## monoclinic FrRbAg2TeSe (space group C2/m, no. 12)
GGA-PBEsol results
unit cell volume (24 atoms): 787.0 Å³

## trigonal TiMoN2 (space group P3m1, no. 156)
PET-OMat-S (machine-learned potential) results
unit-cell volume: 48.40 Å³
number of atoms in the cell: 4

## monoclinic Y2OCl3 (space group C2/m, no. 12)
r2SCAN+rVV10 results
cell volume V: 520.6 Å³
number of formula units Z: 4

## β1-trinickel silicide
MACE-MPA-0 (machine-learned potential) results
volume of the conventional unit cell: 43.08 Å³
number of formula units Z: 1

## Ti8Fe3Ag (space group P4/mmm)
GGA-PBEsol results
volume of the conventional unit cell: 172.9 Å³
number of atoms in the cell: 12

## monoclinic strontium gallate (space group P21/c, no. 14)
B3LYP results
cell volume V (56 atoms): 833.8 Å³
volume per atom: 14.89 Å³

## rhombohedral RuPt2AgCu4 (space group R-3m, no. 166)
r²SCAN results
cell volume (hexagonal axes): 324.0 Å³
number of formula units Z: 3

## orthorhombic AgBiPCl (space group Pmn21, no. 31)
r2SCAN+rVV10 results
unit cell volume: 188.0 Å³
number of atoms in the cell: 8

## monoclinic Ga2AlAsP2 (space group C2, no. 5)
SevenNet-0 (machine-learned potential) results
unit cell volume (12 atoms): 208.3 Å³

## trigonal NaAgTiF6 (space group P312, no. 149)
r²SCAN results
unit cell volume: 131.0 Å³
number of atoms in the cell: 9
volume per atom: 14.56 Å³

## tetragonal Nb4MoIr3 (space group I4/mmm, no. 139)
PET-OMat-S (machine-learned potential) results
conventional cell volume: 266.4 Å³
number of formula units Z: 2

## cristobalite-type boron orthophosphate
GGA-PBE results
conventional cell volume: 132.1 Å³
number of formula units Z: 2
volume per atom: 11.01 Å³

## tetragonal HgMg6Te7 (space group I-4m2, no. 119)
r²SCAN results
unit cell volume: 950.9 Å³
number of formula units Z: 2
volume per atom: 33.96 Å³

## metallic silver
GGA-PBE results
conventional cell volume: 71.30 Å³
number of atoms in the cell: 4
volume per atom: 17.82 Å³

## cubic perovskite thallium manganese trichloride
vdW-DF2 results
volume of the unit cell (Z = 1): 134.9 Å³

## RaBaPo2Te2 (space group C2)
r2SCAN+rVV10 results
conventional cell volume: 497.6 Å³
number of formula units Z: 2

## orthorhombic CaAl4 (space group Imma, no. 74)
r²SCAN results
conventional cell volume: 395.4 Å³
number of atoms in the cell: 20

## Cd4SeS3 (space group P-43m)
Stillinger-Weber (force field) results
unit cell volume: 204.2 Å³
number of formula units Z: 1

## rhombohedral HfZr3N4 (space group R-3m, no. 166)
PET-OMat-S (machine-learned potential) results
cell volume (hexagonal axes): 288.4 Å³
number of formula units Z: 3

## IrTeF (space group P3m1)
SCAN+rVV10 results
unit-cell volume (3 atoms): 55.25 Å³

## hexagonal beryllium (space group P63/mmc, no. 194)
PW91 results
unit cell volume: 15.81 Å³
number of atoms in the cell: 2

## β1-Cu3Al (space group Fm-3m, no. 225)
MS-PBEl results
unit cell volume: 193.5 Å³
number of formula units Z: 4

## Mn4NiC2As (space group P-6m2)
BEEF-vdW results
unit cell volume: 88.21 Å³
number of atoms in the cell: 8

## orthorhombic Mn5Co (space group Cmmm, no. 65)
r²SCAN results
unit cell volume (Z = 2): 163.0 Å³
volume per atom: 13.58 Å³